Computed values

compound & space group & method & remark & result \\
\hline
VS$_2$H & R3m & CHGNet 0.3.0+D3(BJ) (machine-learned potential) & doubtful: it relaxed to a cell whose proportions differ from the given one's by over 8% & unit cell volume (hexagonal axes) 148.0 Å³; number of formula units Z 3 \\
InGaAl2P4 & I-4, tetragonal & DFT (r2SCAN) & - & unit cell volume 346.3 Å³; number of formula units Z 2; volume per atom 21.65 Å³ \\
ordered Ge$_{0.4}$Si$_{0.6}$ & Cm & GFN1-xTB (tight binding) & - & unit cell volume 457.7 Å³; number of atoms in the cell 20 \\
MoMnFe & Imma & DFT (r2SCAN) & - & conventional cell volume 153.2 Å³; number of formula units Z 4; volume per atom 12.77 Å³ \\
BaNiF$_6$ & R-3m & SevenNet-l3i5 (machine-learned potential) & - & cell volume (hexagonal axes) 339.0 Å³; number of atoms in the cell 24 \\
alpha-Mg$_3$Sb$_2$ & - & DFT (LDA) & - & unit cell volume 124.7 Å³; number of atoms in the cell 5 \\
K$_2$SiO$_3$ & P2$_1$/c & PET-OMat (a learned potential that was trained on PBE), at its own relaxed structure and not DFT's & - & unit-cell volume 1282 Å³; number of atoms in the cell 72 \\
Si$_3$CGe$_2$ & I-4m2 & hybrid DFT (HSE06) & - & unit cell volume (12 atoms) 204.6 Å³ \\
C$_8$H$_{23}$Cl$_2$N$_3$V & Cc & r²SCAN+rVV10 & - & cell volume 1415 Å³; number of formula units Z 4; volume per atom 9.560 Å³ \\
CsPrMgCd$_2$S$_5$ & P3m1 & DFT (r2SCAN) & - & unit-cell volume (Z = 1) 273.7 Å³; volume per atom 27.37 Å³ \\
Hf$_3$N$_2$ & R3m & DFT-PBE & - & volume of the unit cell (hexagonal axes) 210.8 Å³; number of atoms in the cell 15 \\
Ta$_2$WSi$_6$ & C222 & DFT-PBEsol & - & unit-cell volume (Z = 2) 251.7 Å³; volume per atom 13.98 Å³ \\
La$_2$AlO$_2$ & I4/mmm & DFT-PBEsol & - & unit cell volume 223.0 Å³; number of atoms in the cell 10 \\
Li3CaAlTe2Se2 & Pnma & r²SCAN+rVV10 & - & volume of the conventional unit cell 929.2 Å³; number of formula units Z 4 \\
Sc4Hf4Co3IrCu4 & P-43m & PET-OMat-S (machine-learned potential) & - & unit cell volume (Z = 1) 263.1 Å³ \\
ordered Zr$_{1.5}$Hf$_{1.5}$N$_4$ & R-3m & WC & - & cell volume (hexagonal axes, 42 atoms) 556.5 Å³; volume per atom 13.25 Å³ \\
Ge5SnSiC5 & Pm & DFT (r2SCAN) & - & conventional cell volume 168.7 Å³; number of atoms in the cell 12 \\
ZnGa3AsTe4 & P1 & DFT (r2SCAN) & - & unit-cell volume (Z = 1) 259.7 Å³ \\
ScIn$_2$VO$_6$ & R3 & r²SCAN+U & - & volume of the unit cell (hexagonal axes, Z = 3) 354.0 Å³ \\
Cs$_2$Li$_2$BrCl$_3$ & P-4m2 & revPBE+D3(BJ) & - & unit-cell volume 241.9 Å³; number of formula units Z 1 \\
La$_2$Fe$_{14}$B & P4$_2$/mnm & DFT (r2SCAN) & - & unit cell volume (68 atoms) 956.8 Å³; volume per atom 14.07 Å³ \\
Nb$_2$Si$_3$C$_5$ & R3m & DFT-PBEsol & - & volume of the unit cell (hexagonal axes, Z = 3) 352.1 Å³; volume per atom 11.74 Å³ \\
CuAu-ordered AlGaAs$_2$ & - & DFT-PBEsol & - & unit cell volume 92.00 Å³; number of formula units Z 1 \\
ordered CsSnCl$_{1.5}$Br$_{1.5}$ & Amm2 & PW91 & - & unit cell volume (20 atoms) 726.5 Å³ \\
wurtzite InN & P63mc & DFT-PBEsol & - & unit cell volume (Z = 2) 62.00 Å³; volume per atom 15.50 Å³ \\
CuSnSb & F-43m & DFT (r2SCAN) & - & unit cell volume 276.7 Å³; number of formula units Z 4; volume per atom 23.06 Å³ \\
wurtzite MgTe & P63mc & BLYP & - & unit cell volume (4 atoms) 145.2 Å³ \\
GdAg$_3$Te$_3$ & R-3 & r²SCAN+rVV10 & - & unit cell volume (hexagonal axes) 1145 Å³; number of atoms in the cell 42 \\
Ca2CdTe3 & P-3m1 & DFT-PBEsol & - & cell volume V 179.2 Å³; number of atoms in the cell 6 \\
MnAs$_8$Te & Pc & DFT (r2SCAN) & - & cell volume V 513.0 Å³; number of formula units Z 2 \\
BaIn2Te4 & I422 & hybrid DFT (HSE06) & - & conventional cell volume (14 atoms) 537.6 Å³; volume per atom 38.40 Å³ \\
LaLuO$_3$ & Pnma & CHGNet 0.3.0 (machine-learned potential) & - & cell volume V 294.5 Å³; number of formula units Z 4; volume per atom 14.73 Å³ \\